Simulation summary

With r²SCAN, we obtain for Y6RuGa2 (P-62m) a Vzz(Ru) of 4.52 ×10²¹ V/m², a (Vxx − Vyy)/Vzz at the Ru site of 0.00, a magnitude of the Ru quadrupole coupling constant of 50.3 MHz, a highest Ru NQR frequency of 15.1 MHz, a Vzz(Ga) of 2.03 ×10²¹ V/m² and a (Vxx − Vyy)/Vzz at the Ga site of 0.00.

With SCAN+rVV10, we obtain for a two-dimensional (2D) nanosheet of FeTa2S6 (C2/m) (1 layer) (remark: doubtful: it includes the strain energy of another functional's geometry) an E_f of -0.91 eV atom⁻¹.